With PBEsol, we obtain for rhombohedral Hg$_{3}$SnSeTe$_{3}$ (R3m) a volume of the conventional unit cell (hexagonal axes, 24 atoms) of 642.6 Å³.